Computed values

Crystal	Space group	Case	Theory	G0W0 quasiparticle lifetime of electrons 2 eV above the Fermi level [fs]	Inelastic mean free path of electrons at 2 eV from one-shot GW [nm]	G0W0 hole lifetime at 2 eV [fs]	hot-hole inelastic mean free path λh at 2 eV from one-shot GW [nm]	Inelastic mean free path of electrons at 5 eV from one-shot GW [nm]
Mg3Ag intermetallic	Pm-3m	start: r²SCAN	G0W0 from r²SCAN	8.1	9.5	8.1	9.0	2.3